Within DFT (r2SCAN), hexagonal Y2Ni17 is found to have a volume of 12 Å³/atom.
Ba1 In2 Sn3 [C2/m] was studied in DFT (r2SCAN), where its reflectance (450 nm) equals 68 %, its reflectance (550 nm) equals 71 %, its reflectance (633 nm) equals 71 % and its reflectance (650 nm) equals 72 %.